Calculated properties

compound  symmetry  case  functional  net magnetization [Bohr magnetons per atom]
Ba3CeNiO6  No. 167  -  r2SCAN  0.00
Cs3LaI4Br2  No. 84  -  r2SCAN+rVV10  0.00
Li2GeO3  C2/c  -  LDA  0.00
Co9PtNi2  P4/mmm  +4.5% biaxial strain in the (001) plane, other dimensions held  PBEsol  1.41